Computed values

Crystal & Symmetry & Theory & Result \\
\hline
orthorhombic Mg₃HgO₄ & Cmmm & r2SCAN & shortest Mg–O bond length 2.07 Å; shortest Hg–O bond length 2.31 Å \\
monoclinic K₃As₂Te₄ & C2/c & r2SCAN+rVV10 & nearest-neighbour As–As distance 2.53 Å; shortest As–Te bond length 2.56 Å; shortest K–Te bond length 3.52 Å \\
Cs2IrCl2F4 & I4/mmm & r2SCAN+rVV10 & shortest Ir–F bond length 1.93 Å; shortest Ir–Cl bond length 2.34 Å; shortest Cs–F bond length 3.25 Å \\
tetragonal MgMnAu₄ & P4/mmm & r2SCAN & nearest-neighbour Au–Au distance 2.78 Å; shortest Mn–Au bond length 2.80 Å; shortest Mg–Au bond length 2.82 Å \\